First-principles data

CrF$_3$ (chromic fluoride) (space group Fd$\bar{3}$m, cubic) was studied in r2SCAN+U, where its mean Cr Bader volume equals 7.5 Å3 and its mean F Bader volume equals 14.2 Å3.
Ag₅AuTe₃ (space group C2/c, monoclinic) was studied in r2SCAN meta-GGA, where its mean Ag Bader volume equals 20.8 Å3, its mean Au Bader volume equals 24.9 Å3 and its mean Te Bader volume equals 29.9 Å3.